Calculated properties

Nb5VMo2 (space group C2, monoclinic), under uniaxial strain of -4.5% in the [100] direction, other dimensions fixed | rVV10 | DOS within ~0.2 eV of EF 0.939 states/eV per atom
Hf3NiP2 (space group Pnma, orthorhombic) | r²SCAN | distance between the nearest nickel and phosphorus atoms 2.19 Å | distance between the nearest hafnium and phosphorus atoms 2.64 Å | distance between the nearest hafnium and nickel atoms 2.65 Å
Cs3KNa2Bi2 (space group P3m1, trigonal) | r2SCAN+rVV10 | E_above_hull 16 meV per atom | atomization energy per atom 1.85 eV per atom | ρ 4.18 g/cm³ | DFT+SOC formation energy -0.513 eV per atom
Sc3RuGa2 (space group P4/mmm), (101) surface, ending in ScGa over ScRu | r²SCAN | outward displacement of the outermost Ga atoms relative to the slab centre -0.10 Å | outward displacement of the outermost Sc atoms relative to the slab centre 0.07 Å
kirchhoffite (CsSi2BO6) | r²SCAN | E_above_hull 0.0 meV per atom | atomization energy per atom 6.18 eV per atom | ρ 3.56 g/cm³
TaSbF10 (space group P-1, triclinic) | r2SCAN+rVV10 | cv at 298 K 0.486 J/g·K
FeNi3Ga2 (space group P-3m1, trigonal) | r²SCAN | Drude plasma frequency 3.84 eV | rms band velocity at the Fermi level 3.38 ×10⁵ m/s | interconnect figure of merit ρλ 12.8 ×10⁻¹⁶ Ω m² | min. plasma freq. 3.01 eV | max. plasma freq. 4.19 eV | ρ × λ (best axis) 11.4 ×10⁻¹⁶ Ω m²
film of orthorhombic Nb2B3(010) on cubic TiN(100) | r2SCAN+rVV10 | work of separation per unit area 2.35 J m⁻² | shortest distance across the interface 2.29 Å | Φ(Nb2B3) − Φ(TiN) 1.40 eV